Formula & Space group & Functional & Result \\
\hline
NaZnBi & No. 129 & DFT-r2SCAN & unit cell volume 154.3 Å³; number of formula units Z 2 \\
cubic titanium trialuminide & - & AM05 & unit cell volume (4 atoms) 61.50 Å³ \\
Y2Co2Ga & Immm & MACE-MPA-0 (machine-learned potential) & volume of the unit cell 183.7 Å³; number of atoms in the cell 10; volume per atom 18.37 Å³ \\
ordered Sn$_{0.5}$Ge$_{0.5}$O & No. 166 & DFT-r2SCAN & unit cell volume (hexagonal axes, 12 atoms) 176.6 Å³ \\
C$_3$H$_8$O$_6$P$_2$Zn & No. 14 & r2SCAN+rVV10 & unit-cell volume (80 atoms) 759.2 Å³; volume per atom 9.490 Å³ \\
Ta2O5 & I4/mmm & DFT-r2SCAN & volume of the unit cell (14 atoms) 263.0 Å³ \\
GaAl$_2$InAs$_2$PSb & No. 6 & DFT (LDA) & unit cell volume (8 atoms) 194.8 Å³ \\
Mg$_3$Ga$_{10}$As$_{12}$ & No. 156 & DFT-r2SCAN & unit cell volume 574.2 Å³; number of formula units Z 1 \\
TiCrIrZn & No. 216 & DFT-r2SCAN & conventional cell volume (Z = 4) 226.2 Å³ \\
BaRh2GaAs & I4mm & SevenNet-0 (machine-learned potential) & unit cell volume 215.1 Å³; number of formula units Z 2 \\
LaTe$_2$ (lanthanum ditelluride) & No. 129 & PBE+D3(BJ) & conventional cell volume (Z = 2) 185.2 Å³ \\
IrCuPt4 & I422 & MS-PBEl & unit cell volume (12 atoms) 178.8 Å³ \\